Simulation summary

r2SCAN + spin-orbit coupling predicts that tetragonal Sr2Ca2Bi2S (space group I4/mmm, tetragonal) (remark: The undoped crystal's own electrons and holes change the coefficient by 10 μV/K or more up to 10¹⁸ per cm³ at 900 K, and the second set's often at heavier doping and lower temperature too. Those values hang on the gap, and on giving electrons and holes the same relaxation time. r2SCAN usually makes a gap too narrow) has an a-axis electrical conductivity per relaxation time σ/τ of the undoped material at 300 K of 2.6e-06 ×10¹⁸ per Ω m s, an a-axis electrical conductivity per relaxation time σ/τ of the undoped material at 600 K of 0.0048 ×10¹⁸ per Ω m s, an a-axis electrical conductivity per relaxation time σ/τ of the undoped material at 900 K of 0.081 ×10¹⁸ per Ω m s, a σcc/τ at zero doping and T = 300 K of 2.8e-06 ×10¹⁸ per Ω m s, a σcc/τ at zero doping and T = 600 K of 0.0038 ×10¹⁸ per Ω m s and a σcc/τ at zero doping and T = 900 K of 0.053 ×10¹⁸ per Ω m s.
HSE06 + spin-orbit coupling gives Sr4BiSbO (space group I4mm) an undoped electrical conductivity over relaxation time at 600 K of 6.4e-05 ×10¹⁸ per Ω m s and an undoped electrical conductivity over relaxation time at 900 K of 0.0044 ×10¹⁸ per Ω m s.
r2SCAN + spin-orbit coupling predicts that orthorhombic TiS3 (space group Cmcm, orthorhombic) (remark: The undoped crystal's own electrons and holes change the coefficient by 10 μV/K or more up to 10¹⁹ per cm³ at 600 K and up to 10¹⁹ at 900 K, and the second set's often at heavier doping and lower temperature too. Those values hang on the gap, and on giving electrons and holes the same relaxation time. r2SCAN usually makes a gap too narrow. HSE06 gives these bands a gap of 1.00 eV) has a σcc/τ at zero doping and T = 300 K of 0.00096 ×10¹⁸ per Ω m s, a σcc/τ at zero doping and T = 600 K of 0.15 ×10¹⁸ per Ω m s and a σcc/τ at zero doping and T = 900 K of 1.1 ×10¹⁸ per Ω m s.
r2SCAN + spin-orbit coupling gives tetragonal Ag2HgI4 (space group I-4, tetragonal) an undoped electrical conductivity over relaxation time at 900 K of 0.0011 ×10¹⁸ per Ω m s.
r2SCAN + spin-orbit coupling predicts that hexagonal K3As (space group P6_3/mmc, hexagonal) (remark: The undoped crystal's own electrons and holes change the coefficient by 10 μV/K or more up to 10¹⁹ per cm³ at 600 K and up to 10²⁰ at 900 K, and the second set's often at heavier doping and lower temperature too. Those values, of which some even have their sign reversed, hang on the gap, and on giving electrons and holes the same relaxation time. r2SCAN usually makes a gap too narrow. HSE06 gives these bands a gap of 0.71 eV; The holes are so heavy that they may hop rather than move in bands, which the calculation assumes) has an undoped electrical conductivity over relaxation time at 600 K of 0.11 ×10¹⁸ per Ω m s and an undoped electrical conductivity over relaxation time at 900 K of 0.89 ×10¹⁸ per Ω m s.
HSE06 + spin-orbit coupling gives HfS2 (space group P63/mmc) an a-axis electrical conductivity per relaxation time σ/τ of the undoped material at 900 K of 0.00023 ×10¹⁸ per Ω m s and a σcc/τ at zero doping and T = 900 K of 0.00019 ×10¹⁸ per Ω m s.
HSE06 + spin-orbit coupling gives monoclinic SrAgScSe3 (space group P2_1/m, monoclinic) an electrical conductivity per relaxation time σ/τ of the undoped material in its most conductive direction at 900 K of 0.0017 ×10¹⁸ per Ω m s, an undoped σ/τ along the second-best conducting axis at 900 K of 0.00093 ×10¹⁸ per Ω m s and a σ3/τ (undoped, 900 K) of 0.00018 ×10¹⁸ per Ω m s.
HSE06 + spin-orbit coupling predicts that orthorhombic CaIr2B2 (space group Fddd, orthorhombic) has a σcc/τ at zero doping and T = 300 K of 69 ×10¹⁸ per Ω m s, a σcc/τ at zero doping and T = 600 K of 72 ×10¹⁸ per Ω m s and a σcc/τ at zero doping and T = 900 K of 76 ×10¹⁸ per Ω m s.